Task: estimate the DFT-r2SCAN result for monoclinic La2Ti4O11 in C2/c, #15.
Answer: energy above hull 0.0 meV/atom, cohesive energy 6.94 eV/atom and density 4.98 g/cm³